We ran r2SCAN+rVV10 on C<sub>32</sub>H<sub>16</sub>Cl<sub>2</sub>N<sub>8</sub>Sn (space group #2) and found that its unit cell volume is 634.8 Å³ and its number of formula units Z is 1.